Pnma SrV2O6(100) on Fd-3m C(110) by r2SCAN+rVV10 with HSE06 band edges -> conduction band discontinuity ΔEc (positive if higher in SrV₂O₆) -3.12 eV
Sr3LaV3O12 (Cm) by r²SCAN -> formation energy from the elements -3.14 eV per atom
tetragonal Pd₆Sr₂As₅ (I4/mmm) by r²SCAN -> bulk modulus 98 GPa
orthorhombic Mg₂Ge (Pnma) by r²SCAN -> volume per atom 19.8 Å³ per atom
monoclinic AuGeSeS₂ (C2/m) by rVV10 -> volumetric mass density 5.734 g cm⁻³, average distance from each atom to its closest neighbor 2.366 Å, unit-cell edge length a 13.98 Å, lattice parameter b 3.700 Å, c 9.570 Å, conventional-cell β 105.0 deg
orthorhombic ordered W₀.₅Mo₀.₅O₃ (Amm2) by r²SCAN -> energy above the convex hull 7 meV/atom, cohesive energy per atom 6.01 eV per atom, volumetric mass density 5.53 g cm⁻³, E_form (SOC) -2.176 eV per atom
rhombohedral Ir₃S₈ (R3̄) by HSE -> largest principal hole effective mass 3.2 m0, hole DOS effective mass 3.9 m0, effective density of states at the valence band edge at 300 K 2e+20 cm⁻³
K₂PtCl₆(111) (Fm3̄m)/HfO₂(111) (Fm3̄m) stack by r2SCAN+rVV10 with HSE06 band edges -> valence band discontinuity ΔEv (positive if higher in K₂PtCl₆) -0.481 eV, conduction band discontinuity ΔEc (positive if higher in K₂PtCl₆) -2.99 eV
hexagonal MnZr₆As₂ (P6̄2m) by r²SCAN -> absolute value of the nuclear quadrupole coupling constant of arsenic 3.10 MHz, highest As NQR frequency 1.55 MHz
tetragonal GaCoFe (I4mm), neutral gallium-on-cobalt antisite (Ga_Co), 27-atom host supercell by GGA-PBEsol -> average outward displacement of the defect's nearest neighbors 0.044 Å, largest host-atom relaxation distance 0.050 Å
wurtzite AlN, vacancy-mediated nitrogen self-diffusion, q = +3 by HSE (remark: not checked against measurements) -> migration energy for a single jump over the second-shortest distance (3.11 Å) 3.14 eV
rhombohedral Zn₃RuY₂ (R3̄m) by r²SCAN -> formation energy from the elements -0.41 eV per atom
rhombohedral SnLa₂MgO₆ (R3̄), using the MgLa₂VO₆ cell parameters by MS-B86bl -> computed smallest direct gap 5.090 eV
Ba3W2O9 (R-3c), Pm on Ba's site by r2SCAN with HSE06 band edges -> ZPL position for hole capture by a center of charge 0 3.81 eV, reorganisation energy λ for hole capture by a centre of charge 0 0.97 eV, average phonon energy for hole capture in charge state 0 75 meV, S (Huang–Rhys, lower bound) for h⁺ capture at q = 0 12.9, classical barrier for nonradiative hole capture in charge state 0 2.09 eV, vertical emission energy for radiative hole capture by the 0 state 2.84 eV
trigonal Al₆Cu₃Fe (P3m1) by r²SCAN -> g(EF) 0.25 per eV per atom
monoclinic Ni₄ZnO₅ (C2/m) by r2SCAN+U -> bulk modulus 209 GPa
orthorhombic MgSiN₂ (Pna2₁), silicon-on-magnesium antisite (Si_Mg) by DD-RSH-CAM -> transition level ε(2-/4-) measured from the VBM 6.43 eV, transition level ε(2-/4-) measured down from the CBM 0.01 eV
rhombohedral GaGeS (R3̄m), free carriers (electrons) by HSE06 with spin–orbit coupling -> maximum power factor per unit relaxation time (PF/τ) at 300 K 1.9 ×10¹⁰ W/(m K² s), maximum power factor per unit relaxation time (PF/τ) at 600 K 12 ×10¹⁰ W/(m K² s), maximum power factor per unit relaxation time (PF/τ) at 900 K 31 ×10¹⁰ W/(m K² s)
trigonal Ga₂PtCoO₆ (P3̄1m) by r2SCAN+U -> formation energy from the elements -1.55 eV per atom
trigonal NiGeF₆ (P3̄1c) by r2SCAN+U -> maximum sphere-projected spin moment 1.77 μ_B
monoclinic Zn₄PbTe₂Se₃ (Cm) by rev-vdW-DF2 -> computed bandgap energy 1.37 eV
hexagonal ordered InTe₀.₅Se₀.₅ (P6̄m2), neutral indium vacancy defect (v_In), 2g site at (0, 0, 0.08), under In-rich conditions by r2SCAN+rVV10 -> defect formation energy 1.97 eV
orthorhombic Ag₂TbGdTe₄ (Cmm2) by r2SCAN+rVV10 -> Ag–Te nearest-neighbor distance 2.89 Å, Tb–Te nearest-neighbor distance 3.01 Å, Gd–Te nearest-neighbor distance 3.03 Å
triclinic Be₃GePN₅ (P1) by evGW0 -> computed bandgap energy 5.65 eV
orthorhombic GeGa₂O₄ (Ama2), -1% biaxial strain parallel to (010) by r²SCAN -> maximum first-shell bond length around gallium 1.889 Å, strain perpendicular to the (010) plane 0.840 %
LaZn₅(101̄0) (P6/mmm) grown on La₂Si₂O₇(001) (P2₁/c) by r2SCAN+rVV10 (remark: this method failed a lab check: work of separation) -> interface separation energy 1.57 J/m^2
cubic Hg (Im3̄m) by r²SCAN -> g(EF) 0.19 per eV per atom
monoclinic Pb₂K₂TeS₂ (C2/m) by r2SCAN+rVV10 -> average electron effective mass 0.51 m0
Sr2B2O5 (P21/c), holes by r2SCAN with spin–orbit coupling (remark: The holes are so heavy that they may hop rather than move in bands, which the calculation assumes) -> maximum power factor per unit relaxation time (PF/τ) at 300 K 8.8 ×10¹⁰ W/(m K² s), maximum power factor per unit relaxation time (PF/τ) at 600 K 8.9 ×10¹⁰ W/(m K² s)
needle-like SrHfSe3 (Pnma) by r2SCAN+rVV10 -> average electron effective mass 0.51 m0
monoclinic CaTe₂F₁₀ (C2/c), hole transport by HSE06 with spin–orbit coupling -> absolute Seebeck coefficient S(T = 900 K) at doping level N = 1e+18 cm⁻³ 834 uV/K, absolute Seebeck coefficient S(T = 900 K) at doping level N = 1e+19 cm⁻³ 636 uV/K, absolute Seebeck coefficient S(T = 900 K) at doping level N = 1e+20 cm⁻³ 438 uV/K, absolute Seebeck coefficient S(T = 900 K) at doping level N = 1e+21 cm⁻³ 244 uV/K
hexagonal CuTa₃C₂ (P6₃/mmc) by r²SCAN -> formation energy from the elements -0.42 eV per atom